DFT results

SevenNet-0 (machine-learned potential) predicts that Mg2Y2Cu (Ibam) has a unit cell volume (Z = 4) of 490.2 Å³.

rev-vdW-DF2 predicts that SnWSeTe$_3$ (P3m1) has a unit-cell volume of 163.5 Å³ and a number of atoms in the cell of 6.

SevenNet-0 (machine-learned potential) predicts that Zr$_4$RuRh (P4/mmm) has a unit cell volume of 117.9 Å³ and a number of atoms in the cell of 6.

r²SCAN predicts that HgPt$_4$Te$_3$ (Cm) has a unit cell volume (16 atoms) of 368.3 Å³.